crystal & symmetry & system & method & remark & valence band maximum below the vacuum level [eV] \\
\hline
Ir₃Si₅ & P2₁/c & (011)-oriented surface, top layer Si, then a half layer of Si, a half layer of Ir₄Si₂, Ir, a half layer of Si, Si, Si and IrSi, from the bulk band edges & DFT-r2SCAN & - & 5.08 \\
CaSn₂F₆ & P1̄ & (010)-oriented surface, top layer F, then SnF, from the bulk band edges & r2SCAN+rVV10 & - & 6.23 \\
Tl₃SbS₄ & P1̄ & (11̄0)-oriented surface, top layer Tl, then Tl and S, from the bulk band edges & DFT-HSE06 & - & 5.26 \\
AgNi(SO₄)₂ & P1̄ & (010)-oriented surface, top layer O (out of SO), then S (out of SO) and O, from the bulk band edges & DFT-HSE06 & - & 10.22 \\
HP2-SiS₂ & - & (100)-oriented surface, top layer a half layer of Si, then 0.5 S (out of 2 S), 1.5 S (out of 2 S), a half layer of Si and S, from the bulk band edges & DFT-r2SCAN & - & 6.62 \\
AgZnPO4 & P21/c & (021) surface, ending in ZnO over AgO2, from the bulk band edges & DFT-HSE06 & - & 7.32 \\
double perovskite La₂FeCoO₆ & R3̄ & (112̄0)-oriented surface, slab thickness = 8.2 Å & DFT-HSE06 & - & 6.16 \\
ilmenite-type MnGeO₃ & R3̄ & (0001)-oriented surface, top layer Mn, then 3 O, from the bulk band edges & DFT-HSE06 & - & 5.04 \\
CaCu₂F₉ & P321 & (011̄1)-oriented surface, top layer a half layer of F, then F and 3 F, from the bulk band edges & DFT-HSE06 & The work function lies outside the usual range, so it may be wrong; The electron affinity lies outside the usual range, so it may be wrong & 9.35 \\
ordered Cd₀.₅Zn₀.₅GeP₂ & I4̄ & (001)-oriented surface, top layer a half layer of P, then CdGe, from the bulk band edges & DFT-HSE06 & - & 5.78 \\
Sc₂Se₃ & Fddd & (001)-oriented surface, top layer ScSe₂, then Sc₂Se₂, from the bulk band edges & DFT-HSE06 & - & 5.56 \\
H₂V₂O₅ & C2/m & (100)-oriented surface, slab thickness = 6.0 Å & DFT-HSE06 & - & 6.75 \\